Simulation summary

Task: estimate the r2SCAN+rVV10 result for the (100) surface of CuSbSe [Pnma].
Answer: surface energy 0.5 J/m2

Task: estimate the HSE result for K4CeY3Se8 [R-3m].
Answer: calculated E_gap 2.8 eV

Q: What does Boltzmann equation in r2SCAN+rVV10 give for Mg3WO4H2S2 [P3m1, #156] (temperature: 300)?
A: The average phonon broadening relative to mode frequency at 300 K from the BTE with the r2SCAN functional is 59.37 %.

Q: What does HSE give for Al3AgMg4 [P4/mmm, #123]?
A: The bulk modulus B_0 is 58 GPa.

Q: What does r²SCAN give for InKTe2 [I4/mcm, #140]?
A: The crystallographic density D_x is 4.82 g/cc, the formation energy with respect to competing phases is -74 meV/atom and the atomization energy per atom is 2.84 eV/atom.

Task: estimate the DFT-LDA result for 1T-manganese diselenide (+1.5% (0001) biaxial strain).
Answer: density of electronic states g(E) within roughly 0.2 eV on either side of the Fermi level 0.683 states/eV per atom, ⟨v_F⟩ 2.338 10⁵ m/s, spin polarisation in the vicinity of the Fermi level -44.32 % and largest local spin magnetic moment μ_spin 2.853 μ_B
In the lab, unstrained MnSe2 (cubic, Pa-3) shows an ordered moment of 5 μB (for Mn, 4.2 K).

Q: What does r2SCAN with spin–orbit coupling give for NbScSr2O6 [C2/m, #12]?
A: The SOC-induced valence-band spin splitting is 0.00 meV, the linear-in-k valence-band spin-splitting parameter is 0.00 eV Å, the spin-splitting energy ΔE (CB) is 0.00 meV and the spin-splitting strength α in the conduction band is 0.00 eV Å.

Q: What does r²SCAN give for Sn2MgCa2 [P4/mbm, #127]?
A: The average Bader charge of Ca is 1.35 e, the average Bader charge of Mg is 1.22 e and the average Bader charge of Sn is -1.96 e.

Q: What does r2SCAN+U+rVV10 give for TlCrVCl6 [P-31c]?
A: The V/N is 27 Å³/atom.

Q: What does r²SCAN give for ordered CeSn0.75Si0.25 [Pm, #6]?
A: The PDOS(E_F) of cerium 5d orbitals per eV per atom of Ce is 0.39, the PDOS(E_F) of cerium 4f orbitals per eV per atom of Ce is 0.18, the PDOS(E_F) of tin 5s orbitals per eV per atom of Sn is 0.008, the PDOS(E_F) of tin 5p orbitals per eV per atom of Sn is 0.11 and the PDOS(E_F) of silicon 3p orbitals per eV per atom of Si is 0.11.

Q: What does r²SCAN give for Ca2MgAu4Zn3 [P-4m2]?
A: The bulk modulus B_0 is 72 GPa.

Q: What does r2SCAN+U+rVV10 give for Fe2Cs3I8 [C2/m, #12]?
A: The modulus of the Fe atomic spin moment with SO coupling is 3.69 μ_B.